DFT results

orthorhombic ordered Mg0.25Zn0.75S (Amm2) | DFT-r2SCAN | lowest ω_opt(Γ) (< 0 if imaginary): 32.96 cm⁻¹ | average κL at room temperature: 10.40 W/m·K | isotopically pure lattice thermal conductivity κ_pure at room temperature, averaged over x, y and z: 10.72 W/m·K
CaY2Ag3In3 (Amm2) | DFT-r2SCAN | ε2^inter(3 eV): 14 | ε2^inter(5 eV): 4.1
rhombohedral AgRuCa2O6 (R3) | MACE-MPA-0 (machine-learned potential) (remark: without LO-TO splitting) | highest-frequency Γ mode without LO–TO splitting: 641 cm⁻¹
white tin (tin), (110) facet, Sn-terminated, with Sn beneath | DFT-r2SCAN | mean tensile surface stress (τ11 + τ22)/2: 1.2 N/m
monoclinic Al2Ag2Te3Se (C2), CB electrons | HSE06+SOC | max. power factor/τ (T = 300 K): 1.6 ×10¹⁰ W/(m K² s) | max. power factor/τ (T = 600 K): 4.9 ×10¹⁰ W/(m K² s) | max. power factor/τ (T = 900 K): 14 ×10¹⁰ W/(m K² s)
In3PO4 (P63), Sn on In's site, in the growth that favours it most | r²SCAN with HSE06 band edges | formation energy E_f of the defect with charge +1 for a Fermi level at the top of the valence band: 0.37 eV | formation energy E_f of the defect with charge -1 for a Fermi level at the top of the valence band: 1.97 eV
tetragonal V2ScYO8 (I-4m2) | DFT-HSE06 | computed energy band gap: 4.3 eV
orthorhombic HfLa3N4 (Pmn21) | DFT-r2SCAN | μ_0M_s: 0.059 T | spin polarization at EF: 26 %
orthorhombic LiFr2Br3 (Cmcm) | r²SCAN+SOC | SOC-induced valence-band spin splitting: 0.00 meV | valence-band spin-splitting coefficient α: 0.00 eV Å | spin-orbit-induced spin splitting in the conduction band: 0.00 meV | linear spin-splitting coefficient of the conduction band: 0.00 eV Å
CaSnSb2 (I4/mcm) | r²SCAN+rVV10 | atomic volume: 29 A^3/atom
orthorhombic Co5Fe3 (Fmmm) | DFT-r2SCAN | average Bader volume of Fe: 11.0 Å^3 | average Bader volume of Co: 11.5 Å^3
cubic AlAs(110)/rhombohedral KDyS2(10-14) | r²SCAN+rVV10 | ideal work of separation (W_sep): 0.695 J m-2 | shortest film–substrate distance: 2.35 Å | interface dipole barrier: 1.53 eV
orthorhombic FeTh2B10 (Pbam) | DFT-r2SCAN | crystal density: 7.90 g cm⁻³ | formation energy with respect to competing phases: -57 meV/atom | E_coh: 6.65 eV per atom | Fermi-level density of states: 0.22 per eV per atom
ScHfNi2 (Fm-3m) | DFT-r2SCAN | Re(ε) at 633 nm: 2.8 | optical dielectric constant (imaginary part, 633 nm): 8.7
orthorhombic Pd4Yb3Ge4 (Immm) | DFT-r2SCAN | Ge 4s PDOS per atom integrated over occupied states: 1.3 | centroid of the occupied Ge 4s PDOS (EF = 0): -8.92 eV | Ge 4p PDOS per atom integrated over occupied states: 2.8 | centroid of the occupied Ge 4p PDOS (EF = 0): -3.00 eV
orthorhombic In3Au3Ba (Pmmn) | DFT-r2SCAN | In 5p PDOS per atom integrated over occupied states: 2.3 | centroid of the occupied In 5p PDOS (EF = 0): -3.15 eV
orthorhombic ZnMg14Si (Amm2) | DFT-r2SCAN | average Bader volume of Mg: 13.9 Å^3 | average Bader volume of Zn: 43.7 Å^3 | average Bader volume of Si: 46.1 Å^3
Ca2MgWO6 (I4/m) | r²SCAN+SOC | SOC-induced valence-band spin splitting: 0.00 meV | valence-band spin-splitting coefficient α: 0.00 eV Å | spin-orbit-induced spin splitting in the conduction band: 0.00 meV | linear spin-splitting coefficient of the conduction band: 0.00 eV Å
NdPtAl3 (I4mm) | DFT-r2SCAN | crystal density: 7.06 g cm⁻³ | formation energy with respect to competing phases: 3 meV/atom | Fermi-level density of states: 0.43 per eV per atom
Sr2CrN3 (P-1), interstitial H, in the growth that favours it most | r²SCAN with HSE06 band edges | formation energy E_f of the defect with charge +1 for a Fermi level at the top of the valence band: 0.13 eV | formation energy E_f of the defect with charge -1 for a Fermi level at the top of the valence band: 2.62 eV
monoclinic RhScLa2O6 (P21/c), CB electrons | HSE06+SOC | absolute Seebeck coefficient S(T = 300 K) at doping level N = 1e+18 cm⁻³: -610 μV/K | absolute Seebeck coefficient S(T = 300 K) at doping level N = 1e+19 cm⁻³: -415 μV/K | absolute Seebeck coefficient S(T = 300 K) at doping level N = 1e+20 cm⁻³: -242 μV/K | absolute Seebeck coefficient S(T = 300 K) at doping level N = 1e+21 cm⁻³: -102 μV/K
triclinic C26H36Cd2N2S6 (P-1) | r²SCAN+rVV10 | elastic constant C44: 11.1 GPa | elastic constant C55: 6.1 GPa | elastic constant C66: 3.7 GPa | elastic constant C14: 1.6 GPa | elastic constant C15: -2.8 GPa | elastic constant C16: -1.6 GPa
CuPt-ordered GaAs0.5P0.5 (R3m), Mg on the Ga site, under growth conditions most conducive to the defect, on the 3a site at (0, 0, 0.5) | r²SCAN with HSE06 band edges | formation energy E_f of the defect with charge 0 for a Fermi level at the top of the valence band: 1.02 eV | formation energy E_f of the defect with charge -1 for a Fermi level at the top of the valence band: 1.06 eV
Mg3Au4Ga2 (C2/m) | DFT-r2SCAN | unscreened Drude plasma energy: 6.89 eV | smallest eigenvalue of the unscreened plasma frequency tensor: 6.22 eV | energy of the lowest-lying plasmon: 12.14 eV | plasmonic quality factor −ε1/ε2 at 633 nm: 1.1 | total solar absorptance of an opaque surface: 24 % | daylight transmission at 10 nm thickness: 28 %